First-principles data

According to DFT (r2SCAN), Au6InSn (P4/mmm) has a number of electrons in occupied 5s states per Sn atom of 1.7, an occupied Sn 5s band centre relative to E_F of -7.36 eV, a number of electrons in occupied 5p states per Sn atom of 2.9 and an occupied Sn 5p band centre relative to E_F of -4.12 eV.

According to hybrid DFT (HSE06), a Pt dopant on a Pd site (Pt_Pd) in Pd3V (P63/mmc) (on 1 of 18 sublattice sites) (remark: doubtful: the cells may be in different spin or electronic states, so their differences needn't come from the stated change) has a DOS near E_F (about ±0.4 eV) of 0.354 states/eV per atom, a spin polarization ratio near the Fermi energy of 19.90 % and a maximum spin magnetic moment on a single atom of 2.029 μB.

At the PBE0 level, the complex formed by an In dopant on a Zn site and a Li dopant on a Zn site (In_Zn–Li_Zn) in zincite (zinc oxide) (remark: Li_Zn probably holds its hole too weakly here) shows an E_bind (In_Zn (q = +1) + Li_Zn (q = -1) ⇌ (In_Zn-Li_Zn) (q = 0), isolated defects minus complex) of 0.56 eV.

According to DFT (r2SCAN), a neutral Ti antisite on the Ta site (Ti_Ta) in Pt2Co4TaTi (Pmm2) (32-atom simulation cell, with respect to the elemental phases) (remark: doubtful) has an E_form of -0.81 eV.